Calculated properties

Q: What does r2SCAN+rVV10 give for Ca$_{4}$Te$_{3}$I$_{2}$ (C2/m, #12)?
A: The E$_{f}$ is -1.86 eV per atom.

Task: estimate the LDA result for Se$_{2}$F (C2/m, #12).
Answer: E$_{f}$ -0.66 eV per atom